DFT results

| crystal | space group | case | functional | remark | result |
|---|---|---|---|---|---|
| YB | Pnma, #62 | (100) surface plane, outermost layer Y, subsurface Y and 2 B | r²SCAN | - | mean in-plane tensile surface stress 0.4 N/m |
| Mg3Ni2Si3 | Cmcm, #63 | - | r²SCAN | - | Ni–Si nearest-neighbor distance 2.29 Å; Mg–Ni nearest-neighbor distance 2.75 Å; Mg–Si nearest-neighbor distance 2.75 Å |
| Co4Ni2AlIn5 | I4/mmm | - | r²SCAN | doubtful: the cells may be in different spin or electronic states, so their differences needn't come from the stated change | density 9.234 g cm⁻³; mean nearest-neighbor separation 2.627 Å; lattice parameter a 4.229 Å; lattice parameter c 19.19 Å; average nearest-neighbor distance around Al (CN = 8) 2.574 Å; average nearest-neighbor distance around In (CN = 8) 2.668 Å |
| amorphous C75B20Si5 at 2.945 g/cm³ | - | - | r2SCAN+rVV10 | a learned potential made the glass | constant-volume specific heat (harmonic approximation, 500 K) 1.28 J g⁻¹ K⁻¹; constant-volume specific heat (harmonic approximation, 600 K) 1.44 J g⁻¹ K⁻¹ |
| Ag3SbSe2S2 | C2 | electrons | r2SCAN with spin–orbit coupling | The undoped crystal's own electrons and holes change the coefficient by 10 μV/K or more up to 10¹⁸ per cm³ at 900 K, and the second set's often at heavier doping and lower temperature too. Those values hang on the gap, and on giving electrons and holes the same relaxation time. r2SCAN usually makes a gap too narrow. HSE06 gives these bands a gap of 1.07 eV | (PF/τ)_max (300 K, abs(S) ≥ 100 μV/K) 1.7 ×10¹⁰ W/(m K² s); (PF/τ)_max (600 K, abs(S) ≥ 100 μV/K) 4.4 ×10¹⁰ W/(m K² s); (PF/τ)_max (900 K, abs(S) ≥ 100 μV/K) 12 ×10¹⁰ W/(m K² s) |
| Fr4HgP2 | R-3m | - | HSE | - | formation energy from the elements -0.32 eV/atom |
| Ti4MnN2 | Cmcm, #63 | double counting: fixed, bands: r2scan, kelvin: 600 | r2SCAN+DMFT at 600 K with a fixed double counting | - | DMFT magnetic-ion character of the band-edge states (lesser of the two edge values, 0 if there is no gap or a broad band defines it) 0.00 % |
| Ca2Co3O8 | P-1, #2 | - | r2SCAN+U | - | bulk elastic modulus 148 GPa |
| NiTiO3 | P1 | - | r2SCAN+U | - | bulk elastic modulus 199 GPa |
| Ga4SiSe7 | Pc | - | r2SCAN+rVV10 | - | Ga–Se nearest-neighbor distance 2.34 Å; Si–Se nearest-neighbor distance 2.50 Å |
| TaRhSi | Pnma, #62 | - | r2SCAN with spin–orbit coupling | The undoped crystal's own electrons and holes change the coefficient by 10 μV/K or more up to 10²¹ per cm³ at 300 K, up to 10²¹ at 600 K and up to 10²¹ at 900 K, and the second set's often at heavier doping and lower temperature too. Those values hang on the overlap, and on giving electrons and holes the same relaxation time. HSE06 gives these bands no gap | Seebeck coefficient α at 300 K without doping 12 μV/K; Seebeck coefficient α at 600 K without doping 8 μV/K; Seebeck coefficient α at 900 K without doping 1 μV/K |
| ErTaO4 | C2/c | at 600 K | r²SCAN | - | phononic part of the thermal conductivity for heat flow along the crystallographic a axis 3.7 W/m-K; κ_ph ∥ b 2.5 W/m-K; lattice part of the thermal conductivity along c 3.6 W/m-K |
| Sr2Pt3O8 | R-3m | - | r2SCAN with spin–orbit coupling | - | energy separation of the spin-split valence bands 0.00 meV; linear-in-k valence-band spin-splitting parameter 0.00 eV Å; conduction-band spin splitting 0.00 meV; conduction-band spin-splitting coefficient α 0.00 eV Å |
| K3TaF8 | P63mc | Ta 4f core level, reference: tantalum, in space group 229 | r²SCAN | - | binding energy below the valence band edge 26.28 eV; initial-state component of the XPS chemical shift 1.59 eV |
| Cu2ZnSiSe4 | Pmn21, #31 | zinc on the silicon site | r2SCAN with HSE06 band edges | further charges may be stable | trap level E_t − E_v (0/−1) 0.09 eV; trap depth E_c − E_t (0/−1) 1.58 eV; trap level E_t − E_v (−1/−2) 0.41 eV; trap depth E_c − E_t (−1/−2) 1.26 eV |
| Sr2GeO4 | Ama2 | - | r²SCAN | - | electric field gradient V_zz at Ge 1.40 ×10²¹ V/m²; Ge quadrupolar asymmetry parameter η_Q 0.97; size of the Ge NMR quadrupolar coupling C_Q 6.66 MHz; Ge NQR frequency ν_NQR (highest line) 1.02 MHz |
| Ba3In2WO9 | Immm, #71 | - | r²SCAN | - | m_e* 2.70 m_0 |
| tetragonal spinel Cu2GeO4 | - | neutral germanium vacancy, germanium chemical potential at its upper limit | r²SCAN | - | unrelaxed formation energy E_f 9.95 eV |
| Cd5S3Se2 | I-4m2, #119 | - | HSE | - | calculated band-gap energy 1.75 eV |
| AuCrO4 | P-1, #2 | - | r2SCAN+U | - | average volume per atom 11.5 Å^3/atom |
| Mg3Nb6O11 | P-3m1, #164 | chromium replacing magnesium (6-fold site), substitution level 1/6 | GGA-PBEsol | doubtful | net spin magnetic moment per cell 2.097 μ_B |
| SrSi(BO3)2 | R-3 | - | r²SCAN | - | mean on-site interatomic force constant (IFC) for Sr 114 N/m; mean on-site interatomic force constant (IFC) for Si 465 N/m; mean on-site interatomic force constant (IFC) for B 640 N/m; mean on-site interatomic force constant (IFC) for O 383 N/m |
| NiSi2 | Fm-3m, #225 | interstitial hydrogen atom | GGA-PBEsol | - | binding energy of a single interstitial H atom -1.30 eV; relaxation volume of one H interstitial -0.3 Å^3; difference in total cell magnetic moment (with minus without one interstitial H atom) 0.00 μ_B |
| K4Y3SbSe8 | R-3m | at 600 K | r2SCAN+rVV10 | - | lattice thermal conductivity κ_L of an individual 100 nm crystallite along the a axis 1.5 W/m-K; single-grain lattice thermal conductivity κ_l (b axis, 100 nm grain) 1.5 W/m-K; lattice contribution to the thermal conductivity along c within one grain of size 100 nm 0.90 W/m-K |
| Au2SbS2 | C2/m, #12 | - | r2SCAN with spin–orbit coupling | The undoped crystal's own electrons and holes change the coefficient by 10 μV/K or more up to 10¹⁸ per cm³ at 600 K and up to 10¹⁹ at 900 K, and the second set's often at heavier doping and lower temperature too. Those values, of which some even have their sign reversed, hang on the gap, and on giving electrons and holes the same relaxation time. r2SCAN usually makes a gap too narrow. HSE06 gives these bands a gap of 1.18 eV | ratio of electrical conductivity to relaxation time along the highest-conductivity axis at 600 K without doping 0.022 ×10¹⁸ per Ω m s; ratio of electrical conductivity to relaxation time along the highest-conductivity axis at 900 K without doping 0.43 ×10¹⁸ per Ω m s; relaxation-time-normalized conductivity at 600 K (undoped, second-highest principal value) 0.0055 ×10¹⁸ per Ω m s; relaxation-time-normalized conductivity at 900 K (undoped, second-highest principal value) 0.10 ×10¹⁸ per Ω m s; undoped σ/τ along the least conducting axis at 600 K 0.0014 ×10¹⁸ per Ω m s; undoped σ/τ along the least conducting axis at 900 K 0.020 ×10¹⁸ per Ω m s |
| Sc2ZrFe | Cmcm, #63 | - | r²SCAN | - | size of the Zr NMR quadrupolar coupling C_Q 21.6 MHz; Zr NQR frequency ν_NQR (highest line) 5.91 MHz; electric field gradient V_zz at Fe 1.57 ×10²¹ V/m²; Fe quadrupolar asymmetry parameter η_Q 0.16 |
| RbFeInCl6 | C2 | - | r2SCAN+U+rVV10 | - | magnetization M 0.44 μB/atom |
| TiRuNi3Al3 | Amm2 | - | WC | - | near-Fermi-level density of states (DOS, window half-width ≈ 0.2 eV) 0.624 states/eV per atom |
| TiSi2(001) (Cmcm)/BaZnO2(10-10) (P3121) stack | - | - | r2SCAN+rVV10 | this method failed a lab check: work of separation | ideal work of separation (W_sep) 2.15 J m-2 |
| Sr2PtCu | P21/m, #11 | - | r²SCAN | - | ħω_p 3.28 eV; root-mean-square Fermi velocity 5.58 ×10⁵ m/s; interconnect figure of merit ρλ 27.5 ×10⁻¹⁶ Ω m²; lowest plasma frequency ω_p 2.52 eV; ħω_p (max) 4.26 eV; ρ × λ (best axis) 17.5 ×10⁻¹⁶ Ω m² |
| Mg2Ti2Rh3 | R-3m, #166 | - | r²SCAN | - | C11 205 GPa; C12 89.5 GPa; C13 75.8 GPa; C33 150 GPa; C44 47.0 GPa; C14 16.2 GPa |
| Co2FeO4 | Imma, #74 | at T = 600 K | r2SCAN+U | - | frequency at which the normalised accumulated lattice thermal conductivity for 100 nm crystallites reaches 50% 102 1/cm; frequency at which the normalised accumulated lattice thermal conductivity for 100 nm crystallites reaches 90% 261 1/cm |